DFT results

gehlenite dicalcium aluminosilicate by r²SCAN => magnetization M 0.00 Bohr magnetons per atom
Zr5Si3B (space group P63/mcm) by r²SCAN => Re εr at 633 nm wavelength 11, absorptive part ε2 of the complex permittivity for 633 nm light 19
MgLu3O (space group Pm-3m), +1% biaxial strain in the (111) plane by SCAN+rVV10 => D(E) averaged from about 0.2 eV below to about 0.2 eV above EF 0.489 states/eV per atom, strain-induced change in total energy 1.569 meV per atom, average in-plane stress (tensile positive) 1.670 GPa
CsZr2Ti3NbO13 (space group P-1), gap: HSE06, wavelength: 589, thickness: 500 by r2SCAN with independent particles and HSE06's gap => difference in optical absorption threshold between polarizations 0.28 eV, linear absorption coefficient at a wavelength of 589 nm 0.00 per μm, theoretical maximum solar cell efficiency for a film 500 nm thick 0.0 %, high-frequency dielectric constant ε∞ in the independent-particle approximation 3.46, Abbe number 29.8